Calculated properties

We ran HSE06 on AgCsS [P213] and found that its calculated band gap is 2.12 eV. We ran r2SCAN on B3 BeSe (under an applied pressure of 4 GPa) and found that its calculated band gap is 3.03 eV. In the lab, BeSe (F-43m) at ambient pressure shows a band gap of 4.2 eV.